Simulation summary

CaZnH4 (Cmmm) | SevenNet-l3i5 (machine-learned potential) (remark: doubtful: it relaxed to a cell whose proportions differ from the given one's by over 8%) | min. optical phonon freq. at Γ (imag. as negative) -419.9 1/cm
monoclinic MoNaNbO$_{6}$ (No. 4) | DFT-r2SCAN | computed band gap 2.6 eV